First-principles data

Compound & Symmetry & Functional & Result \\
\hline
RbRhTeO6 & P312 & r2SCAN & largest spin moment within a sphere 0.87 μB \\
Ca2FeGaO5 & Pnma & r2SCAN+U & largest spin moment within a sphere 3.90 μB; mean spin splitting in the top 1 eV of filled states 0.001 eV; mean spin splitting in the bottom 1 eV of empty states 0.003 eV; best other order less best altermagnet 2.3 meV per magnetic atom \\
CoRu & Pmma & r2SCAN & largest spin moment within a sphere 1.68 μB \\
Mn3SiN & Cmcm & r2SCAN & largest spin moment within a sphere 2.82 μB \\
FeRh6Pt & P-6m2 & r2SCAN & largest spin moment within a sphere 3.49 μB \\
Sc6CoCu & I4/mmm & r2SCAN & largest spin moment within a sphere 1.39 μB \\
Sr2YCu2FeO7 & Ima2 & r2SCAN+U & largest spin moment within a sphere 3.69 μB; mean spin splitting in the top 1 eV of filled states 0.014 eV; mean spin splitting in the bottom 1 eV of empty states 0.002 eV; best other order less best altermagnet 2.8 meV per magnetic atom \\
Ta3Mn8In & P3m1 & r2SCAN & largest spin moment within a sphere 3.02 μB \\
ScMn6In6 & Immm & r2SCAN & largest spin moment within a sphere 3.85 μB; best other order less best altermagnet -37 meV per magnetic atom \\
Y2MnRh3 & R-3m & r2SCAN & largest spin moment within a sphere 3.63 μB \\
Nb3Mn8Si & P3m1 & r2SCAN & largest spin moment within a sphere 2.76 μB \\
Sc3ZrSn2 & P-4m2 & r2SCAN & largest spin moment within a sphere 0.58 μB \\
VPt6Sn & P4/mmm & r2SCAN & largest spin moment within a sphere 1.48 μB \\
Cr3CP & Cmcm & r2SCAN & largest spin moment within a sphere 2.25 μB \\
MnGa2S4 & P-42m & r2SCAN & largest spin moment within a sphere 4.17 μB \\
FeP3O9 & P-1 & r2SCAN+U & largest spin moment within a sphere 4.02 μB \\
ZrFeAl3 & Pnma & r2SCAN & largest spin moment within a sphere 1.82 μB; best other order less best altermagnet -61 meV per magnetic atom \\
Hg2TcF6 & P-1 & r2SCAN & largest spin moment within a sphere 1.70 μB \\
ZrCrAl4 & Pmma & r2SCAN & largest spin moment within a sphere 2.09 μB \\
ScFe2Ge2 & Pbcm & r2SCAN & largest spin moment within a sphere 2.53 μB; best other order less best altermagnet -156 meV per magnetic atom \\
Ce2MgCu2 & P4/mbm & r2SCAN & largest spin moment within a sphere 0.97 μB; best other order less best altermagnet -5.2 meV per magnetic atom \\
Ni2MnTe6 & C2/m & r2SCAN+rVV10 & largest spin moment within a sphere 3.63 μB \\
Cs3NpSb2Te6 & C2/m & r2SCAN+rVV10 & largest spin moment within a sphere 3.84 μB \\